First-principles data

We ran r²SCAN on TlBiO3 (space group R3c) and found that its unit cell volume (hexagonal axes, Z = 6) is 467.1 Å³.
When Cd4As2Br3 (space group Pa-3) is calculated with rev-vdW-DF2, the volume of the unit cell is 2061 Å³ and the number of atoms in the cell is 72.
When LaCoHf2N4 (space group Immm) is calculated with r²SCAN, the conventional cell volume is 194.7 Å³ and the number of atoms in the cell is 16.
We ran PBE on TiHfO4 (space group F-43m) and found that its unit cell volume is 658.4 Å³, its number of atoms in the cell is 24 and its volume per atom is 27.43 Å³.
When delafossite copper(I) gallium oxide (space group R-3m) is calculated with r²SCAN0, the unit cell volume (hexagonal axes) is 128.6 Å³ and the number of formula units Z is 3.
When GeBi4Te7 (space group P-3m1) is calculated with LDA, the unit cell volume is 372.8 Å³ and the number of atoms in the cell is 12.
We ran PBEsol on MgZrSe2 (space group P63/mmc) and found that its unit cell volume (Z = 2) is 158.3 Å³ and its volume per atom is 19.79 Å³.
We ran LDA on Mg2PtSn (space group P63/mmc) and found that its unit cell volume (8 atoms) is 151.1 Å³.
When K2ZnTe2 (space group P-4m2) is calculated with r²SCAN, the volume of the unit cell (5 atoms) is 166.4 Å³ and the volume per atom is 33.29 Å³.
When Ba2SSe (space group R-3m) is calculated with PBEsol, the unit cell volume (hexagonal axes) is 400.5 Å³ and the number of formula units Z is 3.
When tetragonal sodium metatantalate (space group P4/mbm) is calculated with PBE, the conventional cell volume (Z = 2) is 122.7 Å³.
When BaMg2P2 (space group I4/mmm) is calculated with r²SCAN, the unit cell volume (10 atoms) is 241.4 Å³.
We ran GFN1-xTB (tight binding) on rhombohedral Bi2Se3 (space group R-3m) and found that its volume of the unit cell (hexagonal axes) is 385.1 Å³, its number of formula units Z is 3 and its volume per atom is 25.68 Å³.
When cubic disodium sulfide is calculated with r²SCAN, at 300 K with vibrations, the conventional cell volume is 283.2 Å³ and the number of atoms in the cell is 12.
When Ti3NbO8 (space group Cmmm) is calculated with WC, the conventional cell volume (Z = 2) is 226.8 Å³.
When Sn6SiC (space group P3m1) is calculated with r²SCAN+rVV10, the cell volume is 223.4 Å³ and the number of formula units Z is 1.